DFT results

Within r2SCAN, VPtGe (P21/m) is found to have a volume of 14.5 Å³/atom.

IrSc2O6 (P4_2/mnm) was studied in Boltzmann equation in r²SCAN (remark: without scattering by spins), where its ratio of the best direction's lattice thermal conductivity to the worst's at 300 K by the Boltzmann equation in r2SCAN equals 1.06, its lattice thermal conductivity in its worst direction at 300 K by the Boltzmann equation in r2SCAN equals 13.25 W/(m K), its mean lattice thermal conductivity at 300 K by the Boltzmann equation in r2SCAN equals 13.52 W/(m K) and its mean lattice thermal conductivity in r2SCAN at 300 K in grains of 20 nm equals 4.4 W/(m K).

Pb3O5 (Cmce) was studied in r2SCAN, where its density equals 9.55 g/cm³.

Within r2SCAN, Y4Ge3 (I-43d) is found to have a volume of 24.7 Å³/atom.

Within HSE06, Ni12La18O41 (Cm) is found to have a sizes of the largest moments within atomic spheres (Ni) of 1.64 μB and a sizes of the largest moments within atomic spheres (O) of 0.12 μB.

AgZnGa4 (P2/c) was studied in r2SCAN, where its volume equals 17.3 Å³/atom.

ZrLaO2 (C2/m) was studied in r2SCAN, where its volume equals 15.6 Å³/atom.

CdPbRb2F6 (Fm-3m) was studied in r2SCAN, where its volume equals 19.5 Å³/atom.

A neutral O interstitial in Ti3Sb (I4/mmm) (36-atom cell) was studied in PBEsol+DMFT, where its largest lasting moment of a d shell in the paramagnet equals 0.580 μB and its largest instantaneous moment of a d shell equals 1.748 μB.

Within MACE-MPA-0 (machine-learned potential), Rh9V2Hf (P-3m1) (-0.8% (0001) biaxial strain) is found to have an energy relative to the unstrained cell of 3.003 meV/atom and a mean in-plane stress, positive in tension of -4.255 GPa.

Within HSE06 + spin-orbit coupling, InAsTe3 (P2_1/m) is found to have a undoped Seebeck coefficient (third, 300 K) of 179 μV/K, a undoped Seebeck coefficient (third, 600 K) of 125 μV/K and a undoped Seebeck coefficient (third, 900 K) of 38 μV/K.

Within r2SCAN, Cs3MoO5 (I4/mmm) is found to have a density of 4.08 g/cm³, an energy above competing phases of 11 meV/atom and a cohesive energy of 4.46 eV/atom.